Calculations on ScBiFe2O6 (R3) (spin-restricted) with DFT (r2SCAN) yield a lattice constant a of 5.255 Å, a lattice constant c of 13.12 Å, a density of 7.332 g/cm³ and a mean distance to the nearest neighbour of 1.978 Å. Calculations on electrons in Ba(NH3)(BH4)2 (Pnma) with r²SCAN + spin-orbit coupling yield a Seebeck coefficient at 600 K (doping 1e+18 per cm³) of -730 μV/K, a Seebeck coefficient at 600 K (doping 1e+19 per cm³) of -532 μV/K, a Seebeck coefficient at 600 K (doping 1e+20 per cm³) of -334 μV/K and a Seebeck coefficient at 600 K (doping 1e+21 per cm³) of -133 μV/K. With PET-MAD-S 1.6 (machine-learned potential), we obtain for In3PAs2 (Imm2) an elastic Debye temperature of 243.0 K. With r²SCAN + spin-orbit coupling, we obtain for NaNbS2 (P63/mmc) (remark: The undoped crystal's own electrons and holes change the coefficient by 10 μV/K or more up to 10¹⁹ per cm³ at 900 K, and the second set's often at heavier doping and lower temperature too. Those values hang on the gap, and on giving electrons and holes the same relaxation time. r2SCAN usually makes a gap too narrow. HSE06 gives these bands a gap of 1.12 eV) a undoped conductivity over relaxation time (a, 600 K) of 0.0031 ×10¹⁸ per Ω m s, a undoped conductivity over relaxation time (a, 900 K) of 0.076 ×10¹⁸ per Ω m s, a undoped conductivity over relaxation time (c, 600 K) of 0.0048 ×10¹⁸ per Ω m s and a undoped conductivity over relaxation time (c, 900 K) of 0.10 ×10¹⁸ per Ω m s. With PET-OMat-S+D3(BJ) (machine-learned potential), we obtain for AgSnSb (F-43m) ([001] axis strained uniaxially by +1.5%) a volume of 25.7 Å³ per atom. Calculations on cubic CdSe(110) on top of cubic InP(110) with r²SCAN+rVV10 with dielectric-dependent hybrid r²SCAN band edges yield a valence offset (film less substrate) of -0.62 eV. Calculations on luzonite-type InGa3As4 with DFT (r2SCAN) yield a highest vibration at Γ, without the longitudinal shift of 251 cm⁻¹. With SevenNet-0 (machine-learned potential), we obtain for Pd8Cu3 (C2/m) a shear modulus (Hill average) of 34.21 GPa, a Young's modulus (Hill average) of 95.87 GPa, a Poisson's ratio (Hill average) of 0.401, a longitudinal speed of sound in a polycrystal of 4.381 km/s, a transverse speed of sound in a polycrystal of 1.781 km/s and an elastic Debye temperature of 245.7 K. Calculations on NaBr·2H2O (P21/c) with r²SCAN+rVV10 yield a rms displacement along one axis at 0 K (Na) of 0.074 Å, a rms displacement along one axis at 0 K (O) of 0.083 Å, a rms displacement along one axis at 0 K (H) of 0.160 Å and a rms displacement along one axis at 0 K (Br) of 0.058 Å. With r²SCAN+rVV10, we obtain for C17H16Br2N2 (P21) a distance to the next valence band of 0.00 eV. Calculations on the point defect Zn_{Mg} in zinc-blende MgSe (F-43m) (optimal growth conditions for forming the defect) with r²SCAN+rVV10 with HSE06 band edges yield a formation energy with Fermi level at valence band top (charge +2) of 0.53 eV, a formation energy with Fermi level at valence band top (charge +1) of -0.04 eV, a formation energy with Fermi level at valence band top (charge 0) of 0.15 eV and a formation energy with Fermi level at valence band top (charge -1) of 4.72 eV. Calculations on TiTa3 (P4/mmm) with DFT (r2SCAN) yield an elastic constant (C11) of 248 GPa, an elastic constant (C12) of 114 GPa, an elastic constant (C13) of 136 GPa, an elastic constant (C33) of 226 GPa, an elastic constant (C44) of 59.2 GPa and an elastic constant (C66) of 34.9 GPa. Calculations on RbKVCl6 (C2) with hybrid DFT (HSE06) yield a theoretical band gap of 2.41 eV. With DFT (r2SCAN), we obtain for SrAu2GaAl (P4/nmm) a field gradient Vzz (Sr) of 1.23 ×10²¹ V/m², a field gradient's asymmetry (Sr) of 0.00, a quadrupole coupling size (Sr) of 9.07 MHz, a highest NQR line (Sr) of 1.51 MHz, a field gradient Vzz (Al) of -0.57 ×10²¹ V/m² and a field gradient's asymmetry (Al) of 0.00. With DFT (r2SCAN), we obtain for BaSrAgGe (F-43m) an interband ε2 (0.5 eV) of 17, an interband ε2 (0.75 eV) of 6.3, an interband ε2 (1 eV) of 7.1, an interband ε2 (1.25 eV) of 8.1, an interband ε2 (1.5 eV) of 12 and an interband ε2 (2 eV) of 12. With hybrid DFT (HSE06), we obtain for ScPbIO6 (P312) a theoretical smallest direct gap of 3.556 eV and a hole mass (harmonic mean over directions) of 0.659 m_e.